Calculated properties

Within DFT-r2SCAN, Cd2MgS3 in Cmc2_1 is found to have a largest electro-optic tensor element r_ij of 2.16 pm/V, a max. electro-optic FOM (n³r) of 22.6 pm/V and a largest n³r divided by the dielectric constant along the field of 2.72 pm/V.

a (11-20)-oriented Au4SrBa surface in P6/mmm (4.8 Å thick) was studied in DFT-r2SCAN, where its mean nearest-neighbor separation equals 3.001 angstrom, its extent of the slab's atomic coordinates along the surface normal equals 2.781 angstrom and its min. internuclear distance equals 2.882 angstrom.

Rh3Ni3V2 in Pmmm was studied in DFT-r2SCAN, where its CIE L* equals 87, its a* value equals 0.00, its b* coordinate in CIELAB colour space equals 0.00 and its C*_ab equals 0.00.

Within DFT-r2SCAN, Pt4Mn3Nb2 in C2/m is found to have a Fermi-level density of states of 0.55 per eV per atom.

N substituting for O in TiO2(B) in C2/m (atomic position 4i: 0.26, 0, 0.15) was studied in DFT-HSE06, where its trap level E_t − E_v (3+/2+) equals 1.33 eV and its trap depth E_c − E_t (3+/2+) equals 3.05 eV.

Within DFT-r2SCAN, Y4SiSe2S in P2/m is found to have an unscreened plasma frequency of 4.1 eV, a Fermi velocity v_F (rms) of 0.69 ×10⁶ m/s, an Allen–Dynes logarithmically averaged phonon energy of 18 meV, a ħω̄_2 of 21 meV, a product λ⟨ω²⟩ of electron-phonon coupling strength and mean-square phonon energy of 130 meV² and an energy below which phonons contribute 50% of the EPC constant λ of 17 meV.

Within DFT-r2SCAN, the Sb 3d core level of CaAu4Sb2 in Pnma (reference: antimony, in space group 166) is found to have a XPS binding energy referenced to E_F of 527.95 eV, a ΔBE of -0.25 eV, an initial-state BE shift of -0.21 eV and a final-state contribution to the CLS of -0.04 eV.

Within r2SCAN with HSE06 band edges, Hf on Sc's site in Sc2Se3 in C2/m (site 4g at 0 0.33 0, in the growth that favours it most) is found to have a ΔE_f(q = +1) with the Fermi energy at the VBM of -1.33 eV and a ΔE_f(q = 0) with the Fermi energy at the VBM of 0.06 eV.

Within DFT-r2SCAN, MoYN3 in C2/c is found to have an electron effective mass m* of 1.60 m₀.

HfSe2BrCl in P1 was studied in r2SCAN+D3(BJ), where its formation energy equals -1.43 eV atom⁻¹.

YZn2Ge in P4/mmm (+2.4% biaxial strain in the (001) plane, other dimensions held) was studied in DFT (LDA), where its lowest optical phonon frequency at Γ (imaginary shown as negative) equals 72.34 1/cm.

HfIn2O5 in P2_1/c was studied in DFT-r2SCAN, where its crystal density equals 7.99 g/cm³ and its cohesive energy equals 5.64 eV atom⁻¹.